First-principles data

Bi3O5 (No. 2) / DFT-r2SCAN / calculated E_g^dir 1.64 eV / calculated electronic band gap E_g with SOC included 1.47 eV
LaAg2BiS4 (No. 10), p-type conduction / r²SCAN + SOC (remark: The undoped crystal's own electrons and holes change the coefficient by 10 μV/K or more up to 10¹⁹ per cm³ at 900 K, and the second set's often at heavier doping and lower temperature too. Those values hang on the gap, and on giving electrons and holes the same relaxation time. r2SCAN usually makes a gap too narrow. HSE06 gives these bands a gap of 1.05 eV) / (PF/τ)_max (300 K) 28 ×10¹⁰ W/(m K² s) / (PF/τ)_max (600 K) 63 ×10¹⁰ W/(m K² s) / (PF/τ)_max (900 K) 85 ×10¹⁰ W/(m K² s)
wurtzite ZnO / DFT-r2SCAN (remark: doubtful) / average κ_L at room temperature 49.59 W/(m K) / κ_L (⊥ c, 300 K) 47.90 W/(m K) / isotropic average of the lattice thermal conductivity tensor at room temperature in the absence of isotopic disorder 55.06 W/(m K); vs measured: thermal conductivity 60 W/(m K) (wurtzite, 300 K), thermal conductivity 60 W/(m K) (wurtzite, in the basal plane)
L10 FeNi (No. 123) / r²SCAN+DMFT at 600 K with a fixed double counting / share of the density of states projected onto magnetic ions at the poorer gap edge in dynamical mean-field theory (0 if there is no gap or a wide band sets it) 0.00 % / mean persistent Fe moment (DMFT) 2.00 μB